First-principles data

Crystal; Symmetry; Method; Remark; Result
MgVCrCuZnSn; P1, triclinic; r2SCAN; -; "unit cell volume 295.9 Å³; number of atoms in the cell 18"
Ti₂Fe₃Al; P4/mmm, tetragonal; PBEsol; -; unit cell volume (Z = 1) 73.06 Å³
Er₂MgTe₄; Fd3̄m, cubic; r²SCAN+rVV10; -; conventional cell volume (56 atoms) 1902 Å³
lacunar spinel GaV₄S₈; F4̄3m, cubic; BEEF-vdW; -; "unit cell volume 932.9 Å³; number of atoms in the cell 52"
ZrNbRe₂; P4/mmm, tetragonal; r2SCAN; -; "volume of the unit cell (4 atoms) 68.07 Å³; volume per atom 17.02 Å³"
Fe₄Pt₃Pd₂; C2/m, monoclinic; PBEsol; -; unit cell volume (Z = 2) 243.8 Å³
SrAl₄; Fmmm, orthorhombic; PBEsol; -; unit cell volume (20 atoms) 436.3 Å³
Na₂AgBr₃; Immm, orthorhombic; PBEsol; -; cell volume V (Z = 2) 297.7 Å³
Pb2Be4S3Se3; P3m1; r2SCAN; -; unit-cell volume (12 atoms) 254.8 Å³
SrCa₂Te₃; P3̄m1, trigonal; HSE06; -; "volume of the conventional unit cell 204.5 Å³; number of formula units Z 1"
Cs₂PbCdCl₆; P4/mmm, tetragonal; SevenNet-l3i5 (machine-learned potential); -; "conventional cell volume 342.1 Å³; number of formula units Z 1"
HgSb₂; P3̄m1, trigonal; r²SCAN+rVV10; -; "unit cell volume 85.65 Å³; number of atoms in the cell 3"
Y₄PdPtN₄; Cmmm, orthorhombic; PBEsol; -; unit cell volume (20 atoms) 293.2 Å³
Zr₃Ir₄Ge₄; Immm, orthorhombic; PBEsol; -; "unit cell volume 361.7 Å³; number of atoms in the cell 22; volume per atom 16.44 Å³"
CuPt-ordered AlGaAs2; R3m; GFN1-xTB (tight binding); -; "unit cell volume (hexagonal axes) 273.9 Å³; number of atoms in the cell 12"
Ba[BO(OH)₂]₂; C2/m, monoclinic; r2SCAN; -; "unit cell volume 284.7 Å³; number of atoms in the cell 26"
CrFe2Ga; F-43m; PBEsol; doubtful; "cell volume V 185.9 Å³; number of formula units Z 4"
Sr₂Cd₃O₅; Cmmm, orthorhombic; BEEF-vdW; -; "conventional cell volume (Z = 2) 339.3 Å³; volume per atom 16.97 Å³"
Mg2Pb2PAs3; C2; PBEsol; -; "volume of the unit cell 452.5 Å³; number of atoms in the cell 16"
K₂CoSe₂; Ibam, orthorhombic; r²SCAN+rVV10; -; "unit-cell volume 563.4 Å³; number of atoms in the cell 20"
V₂MoRh; P4/mmm, tetragonal; HSE12s; -; "cell volume V 54.53 Å³; number of atoms in the cell 4; volume per atom 13.63 Å³"
C22H18N4O2S2; P-1; r²SCAN+rVV10; -; conventional cell volume (Z = 1) 478.6 Å³
Nb₂SiTe₄; P2₁/c, monoclinic; r2SCAN; -; conventional cell volume (14 atoms) 384.6 Å³
Mg₂HfZr₂; R3̄m, rhombohedral; r2SCAN; -; "unit-cell volume (hexagonal axes) 345.2 Å³; number of atoms in the cell 15"
RbCuMo2O8; P-3; r2SCAN; -; "cell volume V 191.9 Å³; number of formula units Z 1; volume per atom 15.99 Å³"
Cs₂(O₂)(OH)·H₂O; P1, triclinic; r2SCAN; -; unit-cell volume (9 atoms) 151.8 Å³
RuPt₂CuAl₂; P4̄m2, tetragonal; PBEsol; -; "conventional cell volume 98.67 Å³; number of atoms in the cell 6"
cubic dititanium carbide; -; LDA; -; "unit cell volume 609.2 Å³; number of formula units Z 16"
HfTa₃Nb₂Ru₆; P4mm, tetragonal; BEEF-vdW; -; "conventional cell volume 195.6 Å³; number of formula units Z 1"
potassium tetrafluoropalladate(II); I4/mmm, tetragonal; MACE-MPA-0 (machine-learned potential); -; "unit cell volume (14 atoms) 249.9 Å³; volume per atom 17.85 Å³"
RbSnCl2I; P21/m; PBEsol; -; conventional cell volume (10 atoms) 354.6 Å³
CsPuSnI6; P312; r²SCAN+rVV10; -; "unit cell volume 449.6 Å³; number of atoms in the cell 9; volume per atom 49.96 Å³"